Formula; Space group; System; Functional; Remark; Result
corundum-type Mg4O9Ta2; P-3c1; migration of the oxygen vacancy, ion charge: -2, path: the easiest; HSE06 on a learned potential's paths; -; migration barrier 1.30 eV
ordered crystalline GaInO4Zn; -; Ag_i diffusion, q = +1; DFT-HSE06; -; ΔE_m ([0 1 0] direction) 0.37 eV
HfSiO4; -; C migration by the interstitial mechanism, zircon-type, charge +4; RPA+ on r2SCAN's orbitals; this method missed its lab check; barrier height for migration in the [0 0 1] direction 2.20 eV
diamond-cubic C; -; Pd_i diffusion, q = 0; RPA+ on r2SCAN's orbitals; r2SCAN's own value at that k-point differs by 0.65 eV from that with the cell's usual sampling, so the defect's levels disperse or its state differs; migration energy barrier for 3D percolation 3.86 eV
zincblende GaSb; -; N_i diffusion, q = -1; DFT-r2SCAN; "r2SCAN's barrier changed by -0.35 eV from the smaller supercell to the larger, so it may not be converged in the cell's size; The final single points moved r2SCAN's barrier by +0.31 eV, so it depends on the k-points, or on which electronic state a run finds"; migration energy barrier for 3D percolation 1.14 eV
ZrO2; -; H migration by the interstitial mechanism, monoclinic, charge -1; RPA+ on HSE06's orbitals; this method missed its lab check; diffusion barrier in the (1 0 0) plane 1.53 eV
Al2CaGe2; P-3m1; Al_i diffusion, path: the easiest; r2SCAN on a learned potential's paths; -; migration barrier 0.72 eV
zincblende SZn; -; interstitial vanadium diffusion, q = +2, unpaired electrons: 3; DFT-r2SCAN; By the program's test, r2SCAN's top is a crossing of two electronic states, and not a smooth saddle; migration energy (E_m) for three-dimensional transport 1.64 eV
zincblende BN; -; Sb_i diffusion, q = +3; RPA+ on r2SCAN's orbitals; "r2SCAN's barrier changed by -0.38 eV from the smaller supercell to the larger, so it may not be converged in the cell's size; this method missed its lab check"; migration energy barrier for 3D percolation 6.30 eV
Ag2F2SSeSr2; P4mm; migration of the silver vacancy, ion charge: 1, path: the easiest; r2SCAN on a learned potential's paths; -; migration barrier 0.07 eV
wurtzite OZn; -; S_i diffusion, q = +2; DFT-r2SCAN; -; "migration energy in the (0 0 1) plane 0.88 eV; upper limit of the migration energy for three-dimensional diffusion 1.03 eV"
HfO2; P21/c; Zr migration by the vacancy mechanism, monoclinic, on Hf's site, paired with a vacancy of Hf, charge -4; DFT-r2SCAN; -; "ΔE_m ([0 0 1] direction) 3.15 eV; peak energy of the highest guest-atom jump 2.05 eV; activation barrier for migration along the (1 0 0) plane (upper bound) 3.21 eV; upper limit of the migration energy for three-dimensional diffusion 3.90 eV"
GaInO7Zn4; P6_3/mmc; Zn_i diffusion, ion charge: 2, path: the easiest; HSE06 on a learned potential's paths; -; migration barrier 0.91 eV
wurtzite MgSe; P63mc; Mg migration by the interstitial mechanism, charge: 2, path: the easiest; r2SCAN+rVV10 on a learned potential's paths; -; migration barrier 0.79 eV
bulk 2H-MoS2; -; diffusion of the N_S-v_S complex, q = +1; RPA+ on HSE06's orbitals; "In r2SCAN, at the highest saddle, a mostly empty level lies below the host's valence edge, so the defect may not quite hold this charge there; The program warned of gap_may_close; this method missed its lab check"; diffusion barrier in the (0 0 1) plane 3.20 eV
Ge; Fd-3m; Be migration by the interstitial mechanism, diamond-cubic, charge +2; DFT-HSE06; -; migration energy (E_m) for three-dimensional transport 0.10 eV
BeO; -; Na migration by the interstitial mechanism, wurtzite, charge +1; RPA+ on HSE06's orbitals; this method missed its lab check; diffusion barrier in the (0 0 1) plane 0.66 eV
wurtzite GaN; -; diffusion of the O_N-v_N complex, q = +2; RPA+ on HSE06's orbitals; "The guest and the vacancy have formal charges of one sign, so they may repel, and be kept together only by the definition; this method missed its lab check"; diffusion barrier in the (0 0 1) plane 4.15 eV
Ba4O12TiZr3; I4mm; Ba_i diffusion, ion charge: 2, path: the easiest; HSE06 on a learned potential's paths; -; migration barrier 0.16 eV
zincblende TeZn; -; K_i diffusion, q = +1; DFT-r2SCAN; "The lowest form's or the saddle's largest moves, in the smaller cell and then in HSE06, add up to over 0.8 Å, so HSE06's value is less sure; this method missed its lab check"; migration energy barrier for 3D percolation 1.11 eV
rutile GeO2; -; Ti_i diffusion, q = +2; DFT-HSE06; At the highest saddle the closed shell isn't the lowest electronic state; ΔE_m ([0 0 1] direction) 2.24 eV
YOF; R-3m; Zn migration by the interstitial mechanism, rhombohedral, charge 0; DFT-r2SCAN; -; "migration energy in the (0 0 1) plane 0.87 eV; upper limit of the migration energy for three-dimensional diffusion 2.19 eV"
Ba5FSb3; I4/mcm; migration of the fluorine vacancy, ion charge: -1, path: the easiest; HSE06 on a learned potential's paths; -; migration barrier 2.06 eV
corundum Al2O3; -; migration of the oxygen vacancy, q = +2; CCSD(T) embedded in RPA+; not checked against measurements; E_m (shortest jump, 2.53 Å) 1.02 eV
rocksalt IRb; -; migration of the rubidium vacancy, q = -1; DFT-r2SCAN; -; E_m (shortest jump, 5.23 Å) 0.59 eV
CdTe; F-43m; Zr migration by the interstitial mechanism, zinc-blende, charge +4; DFT-r2SCAN; -; migration energy (E_m) for three-dimensional transport 1.53 eV
β-Ga2O3; -; Pd_i diffusion, q = 0; DFT-r2SCAN; -; "ΔE_m ([0 1 0] direction) 0.46 eV; activation barrier for migration along the (2 0 -1) plane (upper bound) 1.98 eV; upper limit of the migration energy for three-dimensional diffusion 2.47 eV"
3C-CSi; -; Mn_i diffusion, q = +2, unpaired electrons: 5; DFT-r2SCAN; -; migration energy (E_m) for three-dimensional transport 2.60 eV
InP; F-43m; Cr migration by the interstitial mechanism, zinc-blende, charge +1, unpaired electrons: 5; DFT-r2SCAN; -; migration energy (E_m) for three-dimensional transport 0.78 eV
rhombohedral AlLaO3; -; Pd_i diffusion, q = 0; DFT-HSE06; -; migration energy (E_m) for three-dimensional transport 0.71 eV
β-N4Si3; -; Ag_i diffusion, q = 0, unpaired electrons: 1; RPA+ on HSE06's orbitals; "The program warned of lost_moment; this method missed its lab check"; barrier height for migration in the [0 0 1] direction 0.06 eV
InGaAs2; P-4m2; S migration by the vacancy mechanism, ordered zinc-blende, on As's site, paired with a vacancy of As, charge +2; DFT-HSE06; "The search reached its limit of time before it had tried every likely hop, so a lower path is likelier than usual; The guest and the vacancy have formal charges of one sign, so they may repel, and be kept together only by the definition"; "ΔE_m ([0 1 0] direction) 2.31 eV; peak energy of the highest guest-atom jump 2.21 eV"